First-principles data

## Sc2OSe2 (space group C2/m)
DFT-r2SCAN results
Sc RMS displacement per axis at 298 K: 0.088 Å
O RMS displacement per axis at 298 K: 0.093 Å
Se RMS displacement per axis at 298 K: 0.088 Å

## BaZn2GaGe (space group I4mm, #107)
DFT-r2SCAN results
rigidity modulus: 38.8 GPa
tensile modulus: 94.9 GPa
Poisson coefficient: 0.22
volumetric mass density: 6.29 g/cc
incompressibility K: 56.9 GPa
universal anisotropy index A^U: 0.41

## ZrRh2Pt (space group P4/mmm, #123), (100) surface plane, outermost layer ZrRh, subsurface RhPt and, on the other side, outermost layer RhPt, subsurface ZrRh
DFT-r2SCAN results
average surface energy: 2.48 J/m²
mean tensile surface stress τ (in-plane average): 2.1 N/m

## Cs2UO2F4 (space group C2/m)
r2SCAN+SOC results
valence-band spin-splitting energy: 0.00 meV
spin-splitting coefficient αVB: 0.00 eV Å
spin-orbit-induced spin splitting in the conduction band: 0.00 meV
linear spin-splitting coefficient of the conduction band: 0.00 eV Å

## Ca2SiGeO6 (space group Fm-3m)
TM results
remark: doubtful
hole eff. mass (directional harmonic avg.): 0.908 m_e

## Cs2PdCl4 (space group P4/mmm)
r2SCAN+rVV10 results
remark: without LO-TO splitting
maximum zone-center phonon frequency (no LO-TO splitting): 315 cm⁻¹

## LiSr2Ge3 (space group Fddd)
DFT-r2SCAN results
Drude plasma energy ħΩ_p: 0.81 eV
Fermi velocity vF (rms): 2.15 ×10⁵ m/s
figure of merit ρ0λ: 170 ×10⁻¹⁶ Ω m²
plasma frequency along the direction where it is lowest: 0.64 eV
ωp,max: 1.03 eV
figure of merit ρλ along the optimal transport axis: 112 ×10⁻¹⁶ Ω m²

## CuNi4S8 (space group F-43m, #216)
r2SCAN, harmonic results
highest frequency in the r²SCAN phonon dispersion: 405 cm⁻¹
minimum r2SCAN phonon frequency at cell-doubling zone-boundary points (negative if imaginary): 67 cm⁻¹
upper-to-lower edge frequency ratio of the lowest phonon band gap (r2SCAN, 1 if no gap): 1.05
harmonic vibrational heat capacity per unit volume at 298 K calculated with r2SCAN: 2.216 MJ/(m³·K)

## La2Ir3GaGe4 (space group P-4m2, #115)
DFT-r2SCAN results
shortest Ir–Ge bond length: 2.44 Å
shortest Ga–Ge bond length: 2.59 Å
shortest La–Ge bond length: 3.29 Å

## WTiSi2C4 (space group P3m1, #156), P3m1 atomic arrangement with 30% mixed pairs
DFT (LDA) results
remark: doubtful: it includes the strain energy of another functional's geometry
ΔHf: 0.08 eV per atom

## LaCoIn5 (space group P4/mmm, #123)
DFT-HSE06 results
remark: without LO-TO splitting
maximum zone-center phonon frequency (no LO-TO splitting): 183 cm⁻¹

## Ba2CaC6O6N6 (space group R-3, #148)
DFT-r2SCAN results
size of the O NMR quadrupolar coupling CQ: 7.49 MHz
highest O NQR frequency: 2.00 MHz
Vzz at the N nucleus: -5.54 ×10²¹ V/m²
electric field gradient asymmetry η at the nitrogen nucleus: 0.87
size of the N NMR quadrupolar coupling CQ: 2.74 MHz
highest N NQR frequency: 2.64 MHz

## La3ZnAlS7 (space group P6_3, #173), holes
HSE06+SOC results
Seebeck coefficient α for a doping density of 1e+18/cm³ at 600 K: 649 μV K⁻¹
Seebeck coefficient α for a doping density of 1e+19/cm³ at 600 K: 451 μV K⁻¹
Seebeck coefficient α for a doping density of 1e+20/cm³ at 600 K: 259 μV K⁻¹
Seebeck coefficient α for a doping density of 1e+21/cm³ at 600 K: 99 μV K⁻¹

## amorphous Si84Mg16 oxynitride with 69% N
r2SCAN+rVV10 results
remark: a learned potential made the glass
specific mass: 2.89 g/cc

## Fm-3m Au(100) on F-43m NbRuSb(100), fit 3
r2SCAN+rVV10 with HSE06 band edges results
remark: this method failed a lab check: a barrier's change between two metals on one substrate
n-type Schottky barrier: 0.266 eV
p-type Schottky barrier: 0.727 eV

## Cs2Pb2O3 (space group I2_13, #199)
r2SCAN+rVV10 results
cell volume per atom: 26.1 Å^3/atom

## MgV2O6 (magnesium metavanadate) (space group C2/m, #12)
DFT-HSE06 results
wavenumber of the lowest-lying optical phonon at the Brillouin zone centre (negative if imaginary): 85.36 cm⁻¹

## enargite-type copper(I) tetrathiophosphate, lithium-on-copper substitution (Li_Cu), under growth conditions most conducive to the defect, on the 2a site at (0, 0.15, 0)
r2SCAN with HSE06 band edges results
remark: further charges may be stable
defect formation enthalpy with the Fermi energy at midgap: 0.03 eV

## TaW3Mo4 (space group Pmmm, #47), -1.5% equibiaxial strain in (100)
HISS results
DOS near EF (about ±0.2 eV): 0.366 states/eV per atom
mean in-plane normal stress in the tension-positive convention: -10.03 GPa

## NaW2O5(AsO4) (space group P2_12_12_1, #19)
DFT-r2SCAN results
ΔHf: -2.06 eV per atom

## MgRh2As (space group P4/mmm, #123)
DFT-r2SCAN results
N(EF): 0.34 per eV per atom

## Zr3AgZn2 (space group P4/mmm, #123), +1.6% equibiaxial strain in (001)
DFT-PBEsol results
wavenumber of the lowest-lying optical phonon at the Brillouin zone centre (negative if imaginary): 82.17 cm⁻¹

## eta-Ti4Cu2O, tantalum-on-copper substitution (Ta_Cu), on 1 of 8 sublattice sites
DFT-r2SCAN results
substitution energy E_sub: 1.22 eV

## CaPdPb (space group P-62m, #189)
DFT-r2SCAN results
imaginary part of the interband dielectric function at 3 eV: 8.6
imaginary part of the interband dielectric function at 5 eV: 5.6

## La2RuZn (space group P2_1/m, #11)
DFT-r2SCAN results
imaginary part of the interband dielectric function at 3 eV: 15
imaginary part of the interband dielectric function at 5 eV: 5.6

## ScNb2Al4 (space group I4/mmm, #139), (110) surface plane, outermost layer Al, subsurface 2 Nb and, on the other side, outermost layer ScAl2, subsurface Al
DFT-r2SCAN results
average surface energy: 1.89 J/m²
mean tensile surface stress τ (in-plane average): 2.4 N/m

## Y3Ag (space group P4/mmm, #123)
DFT-PBEsol results
DOS near EF (about ±0.4 eV): 1.363 states/eV per atom
Γ-point frequency of the computational cell's topmost phonon branch: 150.8 cm⁻¹

## Ba2ZnSb2 (space group Cmc2_1, #36)
r2SCAN+rVV10 results
bulk modulus B0: 34 GPa

## FeCuSb2 (space group P-3m1, #164)
DFT-r2SCAN results
lightness (L*): 83
redness (a*): 1
b* coordinate in CIELAB colour space: 1
CIELAB chroma C*: 2

## In7AlP4As4 (space group Pm, #6), neutral aluminum antisite on the phosphorus site (Al_P) (site 3 of 4), 32 atoms per supercell
DFT-HSE06 results
calculated E_gap (HOMO-LUMO): 0.000 eV

## NbRu4Al3 (space group Pmmm, #47)
DFT-r2SCAN results
elastic constant C11: 402 GPa
elastic constant C12: 143 GPa
elastic constant C13: 143 GPa
elastic constant C22: 371 GPa
elastic constant C23: 168 GPa
elastic constant C33: 377 GPa

## MgCd2Zn2O5 (space group R3m, #160), -2% equibiaxial strain in (10-10)
DFT-r2SCAN results
wavenumber of the lowest-lying optical phonon at the Brillouin zone centre (negative if imaginary): 24.98 cm⁻¹